Simulation summary

| Formula | Space group | Theory | Result |
|---|---|---|---|
| tetragonal B2Ir5Mg2Ni | No. 127 | r2SCAN meta-GGA | largest sphere-integrated spin magnetic moment 0.83 μB; relative energy of the lowest-lying non-altermagnetic spin structure (lowest altermagnet taken as zero) -11 meV per magnetic atom |
| HfMn4In | F-43m | r2SCAN meta-GGA | largest sphere-integrated spin magnetic moment 3.27 μB; relative energy of the lowest-lying non-altermagnetic spin structure (lowest altermagnet taken as zero) -127 meV per magnetic atom |
| tetragonal IrMnSi2Y | No. 119 | r2SCAN meta-GGA | largest sphere-integrated spin magnetic moment 3.23 μB |
| rhombohedral CrS2Sb | No. 166 | r2SCAN meta-GGA | largest sphere-integrated spin magnetic moment 2.71 μB |
| tetragonal AuCHf2V | No. 123 | r2SCAN meta-GGA | largest sphere-integrated spin magnetic moment 1.20 μB |
| PbNiF6 | R-3 | r2SCAN+U | largest sphere-integrated spin magnetic moment 1.75 μB |
| monoclinic CaCu3O13P3 | No. 11 | r2SCAN meta-GGA | largest sphere-integrated spin magnetic moment 0.95 μB; mean spin-splitting energy over the uppermost 1 eV of the occupied bands 0.011 eV; average spin splitting within 1 eV above the conduction band minimum 0.011 eV; relative energy of the lowest-lying non-altermagnetic spin structure (lowest altermagnet taken as zero) -0.2 meV per magnetic atom |
| CoRu2Ga3 | P4/mmm | r2SCAN meta-GGA | largest sphere-integrated spin magnetic moment 0.89 μB |
| trigonal Br9Cs3Pu2 | No. 164 | r2SCAN+U | largest sphere-integrated spin magnetic moment 4.76 μB |
| tetragonal Ca2Ir4MnP3 | No. 115 | r2SCAN meta-GGA | largest sphere-integrated spin magnetic moment 3.34 μB |
| spiroffite-type Co2O8Te3 | - | r2SCAN+U | largest sphere-integrated spin magnetic moment 2.59 μB; relative energy of the lowest-lying non-altermagnetic spin structure (lowest altermagnet taken as zero) -5.0 meV per magnetic atom |
| CuCrZrS4 | Imma | r2SCAN meta-GGA | largest sphere-integrated spin magnetic moment 2.76 μB; relative energy of the lowest-lying non-altermagnetic spin structure (lowest altermagnet taken as zero) -26 meV per magnetic atom |
| CaFe2Br8 | C2/m | r2SCAN+U+rVV10 | largest sphere-integrated spin magnetic moment 3.86 μB |
| monoclinic Gd3Pd2 | No. 14 | r2SCAN meta-GGA | largest sphere-integrated spin magnetic moment 7.20 μB; relative energy of the lowest-lying non-altermagnetic spin structure (lowest altermagnet taken as zero) -21 meV per magnetic atom |
| monoclinic AgF3Na | No. 14 | r2SCAN meta-GGA | largest sphere-integrated spin magnetic moment 0.50 μB; relative energy of the lowest-lying non-altermagnetic spin structure (lowest altermagnet taken as zero) -4.5 meV per magnetic atom |
| orthorhombic ClO2U | No. 63 | r2SCAN+rVV10 | largest sphere-integrated spin magnetic moment 0.86 μB |
| hexagonal BCo6Si2 | No. 189 | r2SCAN meta-GGA | largest sphere-integrated spin magnetic moment 1.47 μB |
| orthorhombic Co2Cr | No. 63 | r2SCAN meta-GGA | largest sphere-integrated spin magnetic moment 1.95 μB |
| FeRhGa2 | P4/mmm | r2SCAN meta-GGA | largest sphere-integrated spin magnetic moment 2.37 μB |
| tetragonal CoFeGe4 | No. 140 | r2SCAN meta-GGA | largest sphere-integrated spin magnetic moment 2.42 μB; mean spin-splitting energy over the uppermost 1 eV of the occupied bands 0.057 eV; average spin splitting within 1 eV above the conduction band minimum 0.050 eV; max. current spin polarization P_max 0.0 %; relative energy of the lowest-lying non-altermagnetic spin structure (lowest altermagnet taken as zero) 32 meV per magnetic atom |
| orthorhombic Mn2Si | No. 71 | r2SCAN meta-GGA | largest sphere-integrated spin magnetic moment 3.05 μB |
| tetragonal CdFeO6Te | No. 102 | r2SCAN+U | largest sphere-integrated spin magnetic moment 3.91 μB; relative energy of the lowest-lying non-altermagnetic spin structure (lowest altermagnet taken as zero) -56 meV per magnetic atom |
| tetragonal Al4Co5Nb | No. 123 | r2SCAN meta-GGA | largest sphere-integrated spin magnetic moment 1.20 μB |
| cubic NiRh2Si | No. 225 | r2SCAN meta-GGA | largest sphere-integrated spin magnetic moment 0.94 μB |
| orthorhombic Mn2NiO4 | No. 43 | r2SCAN+U | largest sphere-integrated spin magnetic moment 3.32 μB; mean spin-splitting energy over the uppermost 1 eV of the occupied bands 0.083 eV; average spin splitting within 1 eV above the conduction band minimum 0.028 eV; relative energy of the lowest-lying non-altermagnetic spin structure (lowest altermagnet taken as zero) 1.8 meV per magnetic atom |
| triclinic CoCrIr3 | No. 2 | r2SCAN meta-GGA | largest sphere-integrated spin magnetic moment 2.26 μB |
| triclinic CoF2S6 | No. 2 | r2SCAN+rVV10 | largest sphere-integrated spin magnetic moment 2.45 μB |
| cubic MoO6Sr2Ta | No. 225 | r2SCAN+U | largest sphere-integrated spin magnetic moment 1.61 μB |
| monoclinic CrNb2Te6 | No. 12 | r2SCAN+rVV10 | largest sphere-integrated spin magnetic moment 3.09 μB |
| CeNi2Sn2 | P4/nmm | r2SCAN meta-GGA | largest sphere-integrated spin magnetic moment 0.96 μB |
| cubic FeGaHfRh | No. 216 | r2SCAN meta-GGA | largest sphere-integrated spin magnetic moment 1.08 μB |
| Mn2RhSi | I-4m2 | r2SCAN meta-GGA | largest sphere-integrated spin magnetic moment 3.55 μB |